Calculated properties

CeOS (space group P4/nmm) by r²SCAN -> me* 7.50 m0
Rb3BaMn2F9 (space group P-3m1) by r2SCAN+U -> me* 0.57 m0
Ba₂Ge₂AsP₃ (space group C2) by r²SCAN (remark: doubtful) -> me* 0.35 m0
CsTm2Cu3Se5 (space group Cmcm) by r²SCAN -> me* 0.56 m0